PBEsol+SOC predicts that SrCu3O4 (P4/mmm) has a total magnetic moment per atom of 0.08 μB/atom.

r2SCAN+rVV10 predicts that Ir4SnBi12 (Im-3) has an average partial charge on iridium by Bader partitioning of -0.80 e, an average partial charge on tin by Bader partitioning of 0.22 e and an average partial charge on bismuth by Bader partitioning of 0.25 e.

r2SCAN+U+rVV10 gives Cs3Mo2Br9 (P63/mmc) a dE_g/dP of -74.8 meV/GPa, a calculated derivative of the band gap with respect to ln V of 1.15 eV, a calculated derivative of the smallest direct gap with respect to ln V of 1.15 eV, a logarithmic derivative of the magnetic moment with respect to volume of 0.09 and a bulk modulus B of 15.3 GPa.

DFT-r2SCAN gives LaY2Sn (Cmcm) a calculated SOC-corrected band gap of 0.00 eV.

DFT-HSE06 predicts that a neutral Sn-site vacancy (V_Sn) (site 6 of 7) in ordered Sn0.4375Ge0.375Si0.1875 (P3m1) (48-atom cell) has an electronic density of states near the Fermi level (within about 0.4 eV) of 0.139 states/eV per atom.

DFT-r2SCAN gives CaNi2Sn (Pmma) an interband contribution to ε2 at 3 eV of 9.7 and an interband contribution to ε2 at 5 eV of 5.9.

DFT-HSE06 gives the (101) face of ordered Mg0.8Zn0.2O (C2/m) (Mg4ZnO5-terminated, with Mg4ZnO5 beneath, from the bulk band edges) an E_vac − E_CBM of 0.57 eV.

DFT-r2SCAN predicts that ordered Hf0.5Zr0.5O2 (P4/nbm) has an energy above the convex hull of 49 meV atom⁻¹, an atomisation energy per atom of 7.63 eV per atom, a calculated density of 8.35 g/cc and a SOC-corrected formation energy of -3.720 eV per atom.